A15 AuTa3 / DFT (PBE) / cell volume V: 143.8 Å³ / number of formula units Z: 2 / volume per atom: 17.97 Å³